NbW in Fd-3m, no. 227 | PBEsol+DMFT | electronic heat capacity coefficient γ: 2.934 mJ/(mol K²)
Fe4PtNi in Cmmm, no. 65, (001) plane strained biaxially by -1.6% | PBEsol+DMFT | electronic heat capacity coefficient γ: 101.28 mJ/(mol K²)
K2CdP2O7 in C2/c | r2SCAN meta-GGA | isochoric heat capacity (50 K): 53 J/(mol K) | isochoric heat capacity (100 K): 114 J/(mol K) | isochoric heat capacity (200 K): 176 J/(mol K) | isochoric heat capacity (298 K): 212 J/(mol K) | isochoric heat capacity (600 K): 264 J/(mol K) | isochoric heat capacity (1000 K): 284 J/(mol K)
La2Ga2Ge in Cmcm | r2SCAN meta-GGA | energy above hull: 10 meV/atom | cohesive energy: 4.35 eV/atom | states at Fermi level: 0.39 per eV per atom | unenhanced Sommerfeld coefficient: 4.60 mJ/(mol K²) | density: 6.50 g/cm³